First-principles data

Crystal & Theory & Remark & Cahill-Pohl minimum thermal conductivity at 300 K [W/(m K)] & Cahill-Pohl minimum thermal conductivity at high temperature [W/(m K)] & Longitudinal speed of sound [km/s] & Transverse speed of sound [km/s] \\
\hline
amorphous Ge50S35Te15 & r2SCAN+rVV10 & a learned potential made the glass; its conductivities tend to be high & 0.41 & 0.42 & 3.11 & 1.76 \\